First-principles data

| Compound | Space group | Functional | Result |
|---|---|---|---|
| ScGaO3 | R3c | PBEsol | conventional cell volume (hexagonal axes, 30 atoms) 317.6 Å³ |
| CaScZn4 | F-43m | r2SCAN | cell volume V (24 atoms) 428.6 Å³ |
| HfMn3P2 | I4mm | PBEsol | unit cell volume 155.8 Å³; number of atoms in the cell 12 |
| Sr2IrSbO6 | P21/c | r2SCAN | cell volume V 254.2 Å³; number of formula units Z 2 |
| TmSc2Bi | Cmcm | r2SCAN | cell volume V 417.0 Å³; number of atoms in the cell 16; volume per atom 26.06 Å³ |
| YPt2Zn3 | Imm2 | r2SCAN | unit cell volume 200.4 Å³; number of formula units Z 2 |
| AlInGa4P4Sb2 | P1 | r2SCAN | volume of the conventional unit cell 285.2 Å³; number of atoms in the cell 12; volume per atom 23.76 Å³ |
| Mo3Ge2 | C2/m | r2SCAN | unit cell volume (40 atoms) 610.8 Å³ |
| V3CSb | Cmcm | r2SCAN | unit-cell volume 274.6 Å³; number of formula units Z 4; volume per atom 13.73 Å³ |
| RbTlSiSe2S | C2/m | r²SCAN+rVV10 | cell volume (24 atoms) 715.0 Å³ |
| YScZr | P3m1 | SevenNet-l3i5 (machine-learned potential) | volume of the conventional unit cell (Z = 1) 78.94 Å³; volume per atom 26.31 Å³ |
| SrCN2 | I4/mcm | r2SCAN | cell volume (16 atoms) 223.4 Å³; volume per atom 13.96 Å³ |
| Ti3AlC | Pm-3m | PBEsol | cell volume 70.98 Å³; number of atoms in the cell 5 |
| Li3RhO4 | I4/mmm | PBEsol | unit cell volume 162.5 Å³; number of atoms in the cell 16 |
| Y3AsS3 | Pm-3m | r²SCAN+rVV10 | volume of the unit cell (7 atoms) 173.4 Å³ |
| Ga4SeTe5 | Imm2 | PBEsol | volume of the conventional unit cell 501.7 Å³; number of formula units Z 2; volume per atom 25.08 Å³ |
| HfPdIn2 | P4/mmm | vdW-DF3-opt1 | unit-cell volume (4 atoms) 76.25 Å³ |
| YLu2Au5 | Amm2 | PBEsol | unit cell volume (16 atoms) 332.8 Å³; volume per atom 20.80 Å³ |
| NaBiTi2O6 | C2/m | HSE06 | volume of the conventional unit cell (20 atoms) 306.1 Å³; volume per atom 15.31 Å³ |
| Ru | Cmcm | r2SCAN | cell volume V (4 atoms) 53.97 Å³ |
| Cu10Ge3 | P63/m | r2SCAN | unit cell volume 325.8 Å³; number of atoms in the cell 26 |
| LaNi | C2/m | HSE06 | cell volume (8 atoms) 211.3 Å³; volume per atom 26.41 Å³ |
| GaAlSb2 | Pmm2 | PET-OMAD-S (machine-learned potential) | conventional cell volume 345.9 Å³; number of formula units Z 3 |
| Nb2W2CN3 | Pmm2 | HSE03 | volume of the unit cell 83.82 Å³; number of formula units Z 1 |
| cubic antiperovskite Ba3AsN | - | r2SCAN | unit cell volume 158.7 Å³; number of formula units Z 1 |
| InSn2Sb3 | Cmcm | PBEsol | unit cell volume (Z = 4) 671.4 Å³ |
| KRbLaBiSe4 | P2/m | PET-OMat-S (machine-learned potential) | unit cell volume (8 atoms) 265.3 Å³; volume per atom 33.17 Å³ |
| WSeTe | P63mc | PET-OMAD-S+D3(BJ) (machine-learned potential) | cell volume V 124.4 Å³; number of formula units Z 2; volume per atom 20.74 Å³ |
| AuCuSb2O2Se2 | P-4m2 | MACE-MPA-0 (machine-learned potential) | unit cell volume (8 atoms) 143.3 Å³ |
| MgY3N | Pmmm | HSE06 | unit-cell volume 118.4 Å³; number of atoms in the cell 5; volume per atom 23.68 Å³ |
| MgTlO6Br | P312 | PBEsol | unit cell volume 104.3 Å³; number of atoms in the cell 9; volume per atom 11.59 Å³ |
| Sc4Ru3Pd | P4/mmm | PET-MAD-S 1.6 (machine-learned potential) | unit cell volume 132.5 Å³; number of formula units Z 1 |